Computed values

crystal; space group; method; magnetic moment per formula unit [μB]
Fe3Zn; P2/m; r2SCAN; 7.70